{"compound": "WFeLa3O6S3", "space_group": "P63/m", "method": "DFT-r2SCAN", "electrons per atom (filled shells, W 5d)": 3.0, "band centre from the valence band top (filled shells, W 5d) [eV]": -5.48, "electrons per atom (filled shells, O 2p)": 4.8, "band centre from the valence band top (filled shells, O 2p) [eV]": -3.39, "electrons per atom (filled shells, S 3p)": 4.7, "band centre from the valence band top (filled shells, S 3p) [eV]": -2.29}
{"compound": "V2AuO6", "space_group": "P-1", "method": "r2SCAN+U", "electrons per atom (filled shells, Au 5d)": 9.0, "band centre from the valence band top (filled shells, Au 5d) [eV]": -3.69, "electrons per atom (filled shells, V 3d)": 2.9, "band centre from the valence band top (filled shells, V 3d) [eV]": -4.71, "electrons per atom (filled shells, O 2p)": 4.8, "band centre from the valence band top (filled shells, O 2p) [eV]": -4.15}
{"compound": "SnZnPt6Ba2", "space_group": "C2/m", "method": "DFT-r2SCAN", "mean Bader basin volume (Ba) [Å³]": 25.9, "mean Bader basin volume (Pt) [Å³]": 24.0, "mean Bader basin volume (Zn) [Å³]": 14.0, "mean Bader basin volume (Sn) [Å³]": 19.6}
{"compound": "ZnCdCuF6", "space_group": "P-31c", "method": "DFT-r2SCAN", "volume [Å³/atom]": 13}
{"compound": "In8W", "space_group": "I4/mmm", "method": "HSEsol", "volume [Å³/atom]": 23}
{"compound": "GaO(001)", "space_group": "P41212", "system": "Ga-terminated, with O beneath", "method": "DFT-r2SCAN", "filled surface states above valence top [eV]": 0.18, "empty surface states below conduction bottom [eV]": 1.11, "tensile surface stress averaged over directions [N/m]": 1.0}
{"compound": "MgPd6Au5", "space_group": "Cmmm", "method": "DFT-r2SCAN", "volume [Å³/atom]": 16}
{"compound": "Remeika phase Sn13Co4Nd3", "space_group": "Pm-3n", "method": "DFT-r2SCAN", "states at Fermi level with spin-orbit coupling [per eV per atom]": 0.36}
{"compound": "WNb5HfN7", "space_group": "I4mm", "method": "MACE-MPA-0 (machine-learned potential)", "energy of formation [eV/atom]": -1.0}
{"compound": "HfTi2N2", "space_group": "Immm", "method": "DFT-HSE06", "elastic Debye temperature [K]": 613.2}
{"compound": "MnCrF4", "space_group": "P21/c", "system": "(100) surface, ending in F over Mn, from the bulk band edges", "method": "DFT-HSE06", "surface electron affinity [eV]": 1.9}
{"compound": "Lu3B5O12", "space_group": "Pmna", "system": "oxygen-site vacancy, site multiplicity 4, Wyckoff letter h, frac. coords 0 0.24 0.07", "method": "DD-RSH-CAM", "remark": "further charges may be stable", "transition level above valence band (+2/0) [eV]": 5.53, "transition level below conduction band (+2/0) [eV]": 3.46}
{"compound": "AgLaCaTe2Se", "space_group": "Cmcm", "method": "DFT-HSE06", "calculated least direct gap [eV]": 1.70, "calculated band gap with spin-orbit coupling [eV]": 1.31, "calculated least direct gap with spin-orbit coupling [eV]": 1.56}
{"compound": "HfMgBi2O6", "space_group": "R3", "system": "free carriers (electrons)", "method": "r2SCAN + SOC", "Seebeck coefficient at 900 K (doping 1e+18 per cm³) [μV/K]": -701, "Seebeck coefficient at 900 K (doping 1e+19 per cm³) [μV/K]": -503, "Seebeck coefficient at 900 K (doping 1e+20 per cm³) [μV/K]": -307, "Seebeck coefficient at 900 K (doping 1e+21 per cm³) [μV/K]": -128}
{"compound": "CdRbCl3", "space_group": "Pnma", "system": "rubidium-site vacancy", "method": "r2SCAN+rVV10 with HSE06 band edges", "remark": "further charges may be stable", "zero phonon line (electron capture at charge 0) [eV]": 3.51, "relaxation energy (electron capture at charge 0) [eV]": 1.61, "mean phonon energy (electron capture at charge 0) [meV]": 25, "lower bound on the Huang Rhys factor (electron capture at charge 0)": 64.0, "classical barrier to nonradiative capture (electron capture at charge 0) [eV]": 0.56, "emission peak if radiative (electron capture at charge 0) [eV]": 1.90}
{"compound": "Ba3TaAs3O", "space_group": "Pnma", "method": "r2SCAN+rVV10", "remark": "without LO-TO splitting", "top optical phonon [cm-1]": 682}
{"compound": "SnAlGa2", "space_group": "R-3m", "method": "DFT-r2SCAN", "states at the Fermi level [per eV per atom]": 0.40}
{"compound": "Al7Ga2Y3", "space_group": "Cmmm", "method": "DFT-r2SCAN", "remark": "metallic, and in good metals electrons carry most of the heat", "bulk over shear modulus": 1.45, "longitudinal sound speed [km/s]": 6.08, "transverse sound speed [km/s]": 3.64, "mean sound speed [km/s]": 4.03, "Debye temperature [K]": 444, "minimum lattice thermal conductivity [W/(m K)]": 1.0}
{"compound": "Heusler Ni2MgSb", "method": "DFT (LDA)", "remark": "without LO-TO splitting", "top optical phonon [cm-1]": 286}
{"compound": "ZnKSb(11-20)", "space_group": "P63/mmc", "system": "6.7 Å thick film", "method": "GAM", "calculated band gap [eV]": 0.7}
{"compound": "ScCaAsF2", "space_group": "P63mc", "method": "r2SCAN, of the electrons alone, at long wavelengths", "birefringence": 0.605, "refractive index": 2.447}
{"compound": "Mn5N3", "space_group": "I4/mmm", "method": "DFT-r2SCAN", "density [g/cm³]": 6.07, "energy above competing phases [meV/atom]": 7, "cohesive energy [eV/atom]": 4.36, "states at Fermi level [per eV per atom]": 0.33}
{"compound": "AlRuFe2Sc2(100)", "space_group": "C2/m", "method": "DFT-r2SCAN", "surface energy [J/m2]": 1.9}
{"compound": "C2H10N12O", "space_group": "P-1", "method": "r2SCAN+rVV10", "hole mass (at 2° from a) [m_e]": 3.7, "hole mass (at 15° from the normal to the ab plane) [m_e]": 8.9}